First-principles data

GFN1-xTB (tight binding) run on Mo3TaSe8 (space group Imm2) finished: unit-cell volume (24 atoms) = 467.9 Å³, volume per atom = 19.50 Å³
DFT-LDA run on Re2SSe3 (space group P3m1) finished: unit-cell volume = 107.8 Å³, number of formula units Z = 1, volume per atom = 17.97 Å³
r2SCAN meta-GGA run on TiFe3Co2N (space group P4/mmm) finished: unit-cell volume = 79.03 Å³, number of formula units Z = 1, volume per atom = 11.29 Å³
MACE-MPA-0+D3(BJ) (machine-learned potential) run on Ta2O5 (space group Cm) finished: unit-cell volume = 545.4 Å³, number of formula units Z = 6
DFT-LDA run on Mg3F2Br4 (space group I4/mmm) finished: unit-cell volume (Z = 2) = 444.6 Å³
DFT (PBEsol) run on pyrochlore Ta2Pb2O7 finished: unit-cell volume (88 atoms) = 1226 Å³
HSE06 hybrid DFT run on PdIr2La2 (space group C2/m) finished: unit-cell volume = 217.7 Å³, number of atoms in the cell = 10
HSE12s run on Ga4Mn3PdY2 (space group P-4m2) finished: unit-cell volume = 197.4 Å³, number of atoms in the cell = 10
r2SCAN-L run on W2SrSe6 (space group C2/m) finished: unit-cell volume = 491.1 Å³, number of formula units Z = 2
DFT (PBEsol) run on Pd3PtCd2 (space group P4/mmm) finished: unit-cell volume (Z = 1) = 94.95 Å³, volume per atom = 15.82 Å³
DFT (PBEsol) run on InCu2ScO4 (space group P-3m1) finished: unit-cell volume (8 atoms) = 105.1 Å³
r2SCAN+U run on Cr2KOF5 (space group P4/mmm) finished: unit-cell volume (18 atoms) = 233.5 Å³
DFT (PBEsol) run on Nb3Ta2C5 (space group P-6m2) finished: unit-cell volume = 113.2 Å³, number of formula units Z = 1
DFT (PBEsol) run on TaNbP2 (space group Pc) finished: unit-cell volume = 124.2 Å³, number of atoms in the cell = 8, volume per atom = 15.52 Å³
MACE-MPA-0 (a learned potential that was trained on PBE), at its own relaxed structure and not DFT's run on L12 LaPd3 (space group Pm-3m) finished: unit-cell volume (Z = 1) = 76.80 Å³
r2SCAN+D3(BJ) run on 3R-NbS2 (space group R3m) finished: unit-cell volume (hexagonal axes) = 174.9 Å³, number of atoms in the cell = 9